When rhombohedral ordered In0.6Al0.4As0.8Sb0.2 (R3m, rhombohedral) is calculated with r2SCAN meta-GGA, the lowest optical-branch frequency at the BZ center (negative for an imaginary mode) is 29.43 1/cm.

When CuNbO3 (C2/m) (+3% biaxial strain in the (100) plane, other dimensions held) is calculated with r2SCAN meta-GGA, the lowest optical-branch frequency at the BZ center (negative for an imaginary mode) is 46.29 1/cm.

When orthorhombic TaW5 (Cmmm, orthorhombic) (ε_[001] = -2.4%, uniaxial) is calculated with HSE06 hybrid DFT, the lowest optical-branch frequency at the BZ center (negative for an imaginary mode) is 152.4 1/cm.

We ran SevenNet-l3i5 (machine-learned potential) on orthorhombic RuCu4Ni (Amm2, orthorhombic) and found that its lowest optical-branch frequency at the BZ center (negative for an imaginary mode) is 65.97 1/cm.

When CaIn2S3O (Cm) (on the lattice of CaBi2S3O) is calculated with SevenNet-l3i5 (machine-learned potential), the lowest optical-branch frequency at the BZ center (negative for an imaginary mode) is -69.75 1/cm.

We ran DFT (PBEsol) on monoclinic CaC2N2Se2 (C2/c, monoclinic) (ε_[010] = +1.2%, uniaxial) and found that its lowest optical-branch frequency at the BZ center (negative for an imaginary mode) is 38.96 1/cm.

When trigonal RbLiSnCl6 (P312, trigonal) is calculated with DFT (PBEsol), the lowest optical-branch frequency at the BZ center (negative for an imaginary mode) is 45.58 1/cm, the ε∞ (isotropic average) is 2.723, the zero-frequency electronic refractive index (directional average) is 1.650 and the birefringence n∥ − n⊥ relative to the optic axis is -0.090.

When monoclinic CsRbAuF6 (Cm, monoclinic) (+3% biaxial strain in (010), no Poisson relaxation) is calculated with r2SCAN meta-GGA, the lowest optical-branch frequency at the BZ center (negative for an imaginary mode) is 48.31 1/cm.

When orthorhombic NbMoS4 (Amm2, orthorhombic) is calculated with HSE06+D3(BJ), the lowest optical-branch frequency at the BZ center (negative for an imaginary mode) is 163.3 1/cm.

When monoclinic Sc2In3GaN6 (C2/m, monoclinic) is calculated with r2SCAN meta-GGA, the lowest optical-branch frequency at the BZ center (negative for an imaginary mode) is 94.04 1/cm.

When In2PbGeTe2 (Cm) (+1% biaxial strain in the (001) plane) is calculated with r2SCAN+rVV10, the lowest optical-branch frequency at the BZ center (negative for an imaginary mode) is 28.59 1/cm.

We ran vdW-DF2 on tetragonal In2PdNi (P4/mmm, tetragonal) (with the lattice vectors of Mg2PdNi) (remark: doubtful: it relaxed to a cell whose proportions differ from the given one's by over 8%) and found that its lowest optical-branch frequency at the BZ center (negative for an imaginary mode) is 58.59 1/cm.

When B2ClBr5 (Pm) (at 8 GPa) is calculated with r2SCAN+D3(BJ), the lowest optical-branch frequency at the BZ center (negative for an imaginary mode) is 67.19 1/cm.

When rhombohedral ordered In0.25Ga0.75P0.75As0.25 (R3m, rhombohedral) is calculated with DFT (PBEsol), the lowest optical-branch frequency at the BZ center (negative for an imaginary mode) is 48.61 1/cm.

When L12 AlCu3 (Pm-3m, cubic) is calculated with HSE06 hybrid DFT, the lowest optical-branch frequency at the BZ center (negative for an imaginary mode) is 154.8 1/cm.

When orthorhombic MgCd2Zn3Te6 (Pmm2, orthorhombic) is calculated with PET-OMat-S (machine-learned potential), the lowest optical-branch frequency at the BZ center (negative for an imaginary mode) is 28.74 1/cm.